Calculations on Ba3Pa2As2O5 in #139 with r²SCAN + SOC yield a r2SCAN gap with the coupling of 0.37 eV.
Calculations on Na2CdSnCl6 in R3 with r²SCAN + SOC yield a r2SCAN gap with the coupling of 3.18 eV.
With r²SCAN + SOC, we obtain for LiTlPb2Cl6 in #146 a r2SCAN gap with the coupling of 2.73 eV.
Calculations on C7H5NO3S in #14 with r²SCAN + SOC yield a r2SCAN gap with the coupling of 3.80 eV.
With r²SCAN + SOC, we obtain for rubidium trimolybdate in #15 a r2SCAN gap with the coupling of 3.79 eV.
Calculations on K2In3 in #139 with r²SCAN + SOC yield a r2SCAN gap with the coupling of 0.40 eV.
Calculations on SeF in #1 with r²SCAN + SOC yield a r2SCAN gap with the coupling of 1.72 eV.
Calculations on RbP4N7 in #62 with r²SCAN + SOC yield a r2SCAN gap with the coupling of 4.44 eV.
With r²SCAN + SOC, we obtain for BaScSe3 in #12 a r2SCAN gap with the coupling of 1.73 eV.
With r²SCAN + SOC, we obtain for Bi2Cu2HfO4Se2 in #139 a r2SCAN gap with the coupling of 0.39 eV.
With r²SCAN + SOC, we obtain for C13H14N2O4 in #4 a r2SCAN gap with the coupling of 3.45 eV.